Calculated properties

SnGeO4 in P-421m
functional: PET-OMAD-S (machine-learned potential)
lattice thermal conductivity (κxx + κyy + κzz)/3 at 300 K: 20.00 W/m-K
κph(300 K) perpendicular to the c axis: 17.26 W/m-K
lattice thermal conductivity κL along c at 300 K: 25.46 W/m-K
Tr(κL)/3 at 300 K with zero isotopic mass variance: 20.83 W/m-K

Al4As3Sb in Pmm2, +1% biaxial strain in the (001) plane
functional: PET-OMAD-S (machine-learned potential)
lattice thermal conductivity (κxx + κyy + κzz)/3 at 300 K: 34.35 W/m-K
Tr(κL)/3 at 300 K with zero isotopic mass variance: 34.68 W/m-K